Computed values

MACE-MPA-0 (machine-learned potential) gives AuGeO5Ta (space group C2/c) a unit-cell volume of 460.7 Å³ and a number of formula units Z of 4.

LDA gives AsBiMg2Rb2 (space group P4mm) a unit cell volume (6 atoms) of 179.9 Å³.

r2SCAN+rVV10 predicts that lead iodide (PbI2) (space group R-3) has a cell volume V (hexagonal axes, Z = 9) of 1184 Å³ and a volume per atom of 43.86 Å³.

PBE predicts that LiOsO3 (space group R-3c) has a unit-cell volume (hexagonal axes, Z = 6) of 303.3 Å³.

MACE-MPA-0 (machine-learned potential) gives Au2HgSe4Si (space group I-42m) a volume of the unit cell of 422.1 Å³ and a number of atoms in the cell of 16.

PBEsol predicts that palladium selenide (Pd3Se4) (space group Fd-3m) has a volume of the conventional unit cell of 1142 Å³, a number of formula units Z of 8 and a volume per atom of 20.39 Å³.

HSE06 predicts that copper platinum sulfide (CuPt2S4) (space group P2/m) has a cell volume V (14 atoms) of 252.0 Å³.

r2SCAN predicts that the Ba-Sr-Ga compound BaSr2Ga4 (space group Immm) has a volume of the conventional unit cell of 424.2 Å³ and a number of atoms in the cell of 14.

PET-OMAD-S (machine-learned potential) gives the La-Cu-Al compound LaCuAl6 (space group P4/mmm) a cell volume (Z = 1) of 149.8 Å³ and a volume per atom of 18.72 Å³.

r2SCAN+U predicts that ClCo4O9P2 (space group C2) has a volume of the conventional unit cell of 780.2 Å³ and a number of atoms in the cell of 64.

PBEsol predicts that the Yb-Zn-Sn compound YbZnSn (space group P6_3mc) has a unit cell volume of 131.6 Å³ and a number of formula units Z of 2.

r2SCAN+rVV10 predicts that LaY2P3 (space group P63/mmc) has a volume of the conventional unit cell (Z = 2) of 290.0 Å³ and a volume per atom of 24.17 Å³.

r2SCAN gives mercury cadmium oxide (HgCd3O4) (space group C2) a unit cell volume of 442.9 Å³, a number of formula units Z of 4 and a volume per atom of 13.84 Å³.

rVV10 gives AlBSb2 (space group P-6m2) a unit cell volume (4 atoms) of 119.4 Å³.

r2SCAN+rVV10 predicts that the Li-Sr-Mg-Bi compound Li2Sr3Mg2Bi4 (space group P-3m1) has a cell volume V of 333.0 Å³ and a number of atoms in the cell of 11.

r2SCAN gives tantalum tungsten silicide (TaWSi4) (space group Cmmm) a unit cell volume of 167.1 Å³ and a number of atoms in the cell of 12.

PET-OMat-S (machine-learned potential) gives Cd4Se3Sn2Te3 (space group Cm) a cell volume V of 825.5 Å³ and a number of formula units Z of 2.

revPBE predicts that cubic barium stannate has a unit-cell volume of 74.30 Å³ and a number of atoms in the cell of 5.

r2SCAN predicts that GdAsO3 (space group Pnma) has a unit cell volume of 287.4 Å³ and a number of formula units Z of 4.

r2SCAN+U gives Cr5F13 (space group C2/m) a cell volume V of 923.0 Å³ and a number of atoms in the cell of 72.

r2SCAN predicts that chromium phosphide (Cr2P3) (space group C2/m) has a unit-cell volume of 291.6 Å³, a number of atoms in the cell of 20 and a volume per atom of 14.58 Å³.

optPBE-vdW gives GeNb2Ni2Si3 (space group P4mm) a conventional cell volume of 113.2 Å³ and a number of formula units Z of 1.

r2SCAN+rVV10 gives Mg2GeSe4 (space group I-42m) a conventional cell volume of 379.1 Å³, a number of formula units Z of 2 and a volume per atom of 27.08 Å³.

PBE predicts that the Ir-Ag-Cu compound Ir3Ag2Cu (space group P3m1) has a unit cell volume of 181.9 Å³ and a number of formula units Z of 2.